Computed values

Q: What does Hartree-Fock give for rhombohedral LiFeZr2O6 (R3, no. 146)?
A: The volume of the unit cell (hexagonal axes, 30 atoms) is 353.5 Å³.

Q: What does DFT (PBE) give for tetragonal Sr2TiRuO6 (I4/m, no. 87)?
A: The unit cell volume (20 atoms) is 244.9 Å³ and the volume per atom is 12.24 Å³.

Q: What does PBE+U give for Co2Ta2VO8 (C2/c)?
A: The volume of the unit cell (52 atoms) is 610.0 Å³.

Q: What does DFT (PBE) give for rhombohedral EuZnSe2 (R-3m, no. 166)?
A: The unit-cell volume (hexagonal axes) is 290.2 Å³, the number of formula units Z is 3 and the volume per atom is 24.18 Å³.

Q: What does PET-OMat-S (machine-learned potential) give for hexagonal ZrRuC (P-62m, no. 189)?
A: The volume of the conventional unit cell is 115.3 Å³, the number of formula units Z is 3 and the volume per atom is 12.81 Å³.

Task: estimate the PET-MAD-S 1.6 (machine-learned potential) result for tetragonal In4SbAs3 (I-42m, no. 121).
Answer: cell volume 382.8 Å³ and number of formula units Z 2

Task: estimate the MEAM (force field) result for Cr5Ni3 (Cmmm) (remark: doubtful: it relaxed to a cell whose proportions differ from the given one's by over 8%).
Answer: volume of the conventional unit cell 185.3 Å³ and number of formula units Z 2

Task: estimate the r2SCAN+rVV10 result for orthorhombic Fe2Ga2Te5 (Pmmn, no. 59).
Answer: conventional cell volume (Z = 2) 516.1 Å³ and volume per atom 28.67 Å³

Q: What does r2SCAN+rVV10 give for monoclinic C4H18Cl4CoN8O4 (P21/c, no. 14)?
A: The unit cell volume is 772.2 Å³ and the number of atoms in the cell is 78.

Task: estimate the BEEF-vdW result for PdCuAsSeS (Cmc21).
Answer: cell volume (Z = 4) 393.4 Å³

Q: What does r2SCAN+rVV10 give for ErHTe (P-6m2)?
A: The unit cell volume is 55.80 Å³, the number of atoms in the cell is 3 and the volume per atom is 18.60 Å³.

Q: What does r2SCAN meta-GGA give for rhombohedral boron subarsenide (R-3m, no. 166)?
A: The volume of the unit cell (hexagonal axes) is 387.9 Å³ and the number of atoms in the cell is 42.

Q: What does PET-OMAD-S (machine-learned potential) give for cubic ZrV3C4 (Pm-3m, no. 221)?
A: The unit cell volume (8 atoms) is 78.26 Å³ and the volume per atom is 9.783 Å³.

Task: estimate the DFT-LDA result for Ni4N (Pm-3m).
Answer: volume of the unit cell 48.06 Å³, number of formula units Z 1 and volume per atom 9.611 Å³

Q: What does DFT (PBEsol) give for monoclinic TiGe2O6 (C2, no. 5)?
A: The cell volume is 274.3 Å³ and the number of atoms in the cell is 18.

Task: estimate the r2SCAN meta-GGA result for orthorhombic Y2Co2In (Cmmm, no. 65).
Answer: cell volume 210.5 Å³ and number of formula units Z 2

Q: What does HSE06 hybrid DFT give for cubic PbTiF6 (Fm-3m, no. 225)?
A: The unit cell volume (32 atoms) is 651.2 Å³.

Q: What does r2SCAN meta-GGA give for rhombohedral Rb2Al(IO3)6 (R-3, no. 148)?
A: The unit cell volume (hexagonal axes) is 1267 Å³ and the number of formula units Z is 3.

Task: estimate the r2SCAN meta-GGA result for AmTaF7 (P21/m).
Answer: cell volume (Z = 2) 236.7 Å³ and volume per atom 13.15 Å³

Q: What does PBE+U give for tetragonal Cd2VO4 (P4322, no. 95)?
A: The volume of the unit cell is 375.5 Å³ and the number of formula units Z is 4.

Q: What does PET-OMat-S (machine-learned potential) give for Fe3AlGe2 (P4/mmm)?
A: The volume of the conventional unit cell (Z = 1) is 71.22 Å³ and the volume per atom is 11.87 Å³.

Task: estimate the r2SCAN+D4 result for GeS2 (P-4c2).
Answer: conventional cell volume (30 atoms) 733.8 Å³ and volume per atom 24.46 Å³

Task: estimate the r2SCAN+rVV10 result for rhombohedral IrAsSe (R-3, no. 148).
Answer: unit cell volume (hexagonal axes) 1265 Å³ and number of formula units Z 24

Q: What does DFT (PBEsol) give for trigonal GeSi2 (P-3m1, no. 164)?
A: The unit cell volume is 125.2 Å³, the number of formula units Z is 2 and the volume per atom is 20.86 Å³.